Computed values

Calculations on TiCoRuZn [F-43m] with r2SCAN yield an average QTAIM atomic volume of Ti of 9.2 Å³, an average QTAIM atomic volume of Co of 13.5 Å³, an average QTAIM atomic volume of Ru of 18.3 Å³ and an average QTAIM atomic volume of Zn of 11.6 Å³.

Calculations on MgHfCl6 [P-31c, #163] with r²SCAN+rVV10 yield an average QTAIM atomic volume of Mg of 5.4 Å³, an average QTAIM atomic volume of Hf of 11.4 Å³ and an average QTAIM atomic volume of Cl of 30.6 Å³.

Calculations on Sr3AlSbO7 [I4mm, #107] with r2SCAN yield an average QTAIM atomic volume of Sr of 16.2 Å³, an average QTAIM atomic volume of Al of 3.5 Å³, an average QTAIM atomic volume of Sb of 8.2 Å³ and an average QTAIM atomic volume of O of 13.9 Å³.

With r2SCAN, we obtain for La8PdIn2 [Immm, #71] an average QTAIM atomic volume of La of 30.0 Å³, an average QTAIM atomic volume of Pd of 33.4 Å³ and an average QTAIM atomic volume of In of 39.6 Å³.

With r2SCAN, we obtain for CrTi3(PO4)6 [R3, #146] an average QTAIM atomic volume of Cr of 6.0 Å³, an average QTAIM atomic volume of Ti of 6.7 Å³, an average QTAIM atomic volume of P of 2.8 Å³ and an average QTAIM atomic volume of O of 15.8 Å³.

With r2SCAN, we obtain for SrCaLa2Rh [P4/mmm, #123] an average QTAIM atomic volume of Sr of 35.8 Å³, an average QTAIM atomic volume of Ca of 19.9 Å³, an average QTAIM atomic volume of La of 44.1 Å³ and an average QTAIM atomic volume of Rh of 45.7 Å³.

Calculations on TiPd6Zn5 [P2/m] with r2SCAN yield an average QTAIM atomic volume of Ti of 9.5 Å³, an average QTAIM atomic volume of Pd of 17.1 Å³ and an average QTAIM atomic volume of Zn of 11.6 Å³.

With r2SCAN, we obtain for Zr3NiIrPdAl3 [P-6, #174] an average QTAIM atomic volume of Zr of 13.9 Å³, an average QTAIM atomic volume of Ni of 24.7 Å³, an average QTAIM atomic volume of Ir of 28.8 Å³, an average QTAIM atomic volume of Pd of 25.4 Å³ and an average QTAIM atomic volume of Al of 10.7 Å³.

Calculations on Mn6O5F7 [Amm2, #38] with r²SCAN+U yield an average QTAIM atomic volume of Mn of 8.3 Å³, an average QTAIM atomic volume of O of 13.4 Å³ and an average QTAIM atomic volume of F of 12.7 Å³.

Calculations on AgIrO4 [P-1, #2] with r2SCAN yield an average QTAIM atomic volume of Ag of 14.7 Å³, an average QTAIM atomic volume of Ir of 10.9 Å³ and an average QTAIM atomic volume of O of 12.0 Å³.

With r2SCAN, we obtain for NaCuSe3 [C2/c, #15] an average QTAIM atomic volume of Na of 10.9 Å³, an average QTAIM atomic volume of Cu of 13.2 Å³ and an average QTAIM atomic volume of Se of 31.1 Å³.

With r2SCAN, we obtain for Hf2GaN [R-3m, #166] an average QTAIM atomic volume of Hf of 13.7 Å³, an average QTAIM atomic volume of Ga of 22.2 Å³ and an average QTAIM atomic volume of N of 11.8 Å³.

Calculations on SrRhIrSn2 [P4/nmm, #129] with r2SCAN yield an average QTAIM atomic volume of Sr of 18.6 Å³, an average QTAIM atomic volume of Rh of 24.7 Å³, an average QTAIM atomic volume of Ir of 24.6 Å³ and an average QTAIM atomic volume of Sn of 21.4 Å³.

With r²SCAN+U+rVV10, we obtain for CsFeI3 [C2/c] an average QTAIM atomic volume of Cs of 40.3 Å³, an average QTAIM atomic volume of Fe of 13.0 Å³ and an average QTAIM atomic volume of I of 46.6 Å³.

Calculations on Sr3Cu3(PO4)4 [P21/c, #14] with r²SCAN+U yield an average QTAIM atomic volume of Sr of 17.3 Å³, an average QTAIM atomic volume of Cu of 10.0 Å³, an average QTAIM atomic volume of P of 2.8 Å³ and an average QTAIM atomic volume of O of 15.5 Å³.

With r2SCAN, we obtain for Y5Ni2Se2 [Cmce, #64] an average QTAIM atomic volume of Y of 17.2 Å³, an average QTAIM atomic volume of Ni of 27.6 Å³ and an average QTAIM atomic volume of Se of 33.0 Å³.